Simulation summary

According to r2SCAN+rVV10, an As2Se2S(0001) slab (R-3m) (Se termination above As) has a cleavage energy Ecl of 21.3 meV/Å^2 and a direction-averaged surface stress (tensile positive) of 0.2 N/m.

According to r2SCAN+rVV10, the (001) surface of Zn2P2S6 (C2/m) (ending in 3 S over P) has a cleavage energy Ecl of 18.0 meV/Å^2 and a direction-averaged surface stress (tensile positive) of 0.0 N/m.